Cs4Sb2S5 (Cm) | r2SCAN+rVV10 | unit cell volume 845.0 Å³ | number of formula units Z 2 | volume per atom 38.41 Å³
B2 RuTi | LDA | volume of the unit cell 27.73 Å³ | number of atoms in the cell 2